Simulation summary

crystal, space group, theory, result
HfNbNi2Si4, P4mm, GGA-PBEsol, conventional cell volume 112.1 Å³; number of formula units Z 1
La5B2N6, C2/m, r²SCAN, cell volume V 404.8 Å³; number of formula units Z 2
CuAgIn2S3Te, Cm, HSE, unit-cell volume 400.2 Å³; number of atoms in the cell 16
Ni2Se3, R-3c, GGA-PBEsol, unit cell volume (hexagonal axes) 501.4 Å³; number of atoms in the cell 30